Computed values

* Rb<sub>2</sub>CdCl<sub>4</sub> [No. 139]: r2SCAN+rVV10 cell volume (Z = 2) 431.2 Å³
* CsSBr2 [C2]: r2SCAN+rVV10 unit cell volume (16 atoms) 670.2 Å³, volume per atom 41.89 Å³
* YRu<sub>2</sub>Ga<sub>2</sub>B [No. 123]: MS2 unit-cell volume (Z = 1) 92.52 Å³, volume per atom 15.42 Å³
* Eu(SCN)<sub>2</sub> [No. 15]: r2SCAN meta-GGA volume of the unit cell (Z = 4) 516.9 Å³
* Sc2AlCo3 [R-3m]: DFT (PBEsol) cell volume V (hexagonal axes) 247.0 Å³, number of atoms in the cell 18
* Tb<sub>4</sub>CO<sub>3</sub> [No. 13]: r2SCAN meta-GGA conventional cell volume (Z = 2) 235.0 Å³
* Ge<sub>3</sub>Ga<sub>3</sub>Sb<sub>3</sub>Se<sub>2</sub>S [No. 157]: rVV10 cell volume V (Z = 1) 331.9 Å³
* Ba<sub>3</sub>HfSn<sub>2</sub>O<sub>9</sub> [No. 123]: r2SCAN meta-GGA conventional cell volume 213.2 Å³, number of formula units Z 1
* Ca4N2BrI [R-3m]: HSE06 hybrid DFT unit-cell volume (hexagonal axes) 518.6 Å³, number of atoms in the cell 24
* Lu2ScNi9 [R3m]: r2SCAN meta-GGA unit cell volume (hexagonal axes, 36 atoms) 479.9 Å³
* ZrS2 [I-42d]: MACE-MPA-0 (machine-learned potential) cell volume (12 atoms) 369.4 Å³
* Cs<sub>2</sub>Sb [No. 62]: BEEF-vdW cell volume 1271 Å³, number of atoms in the cell 24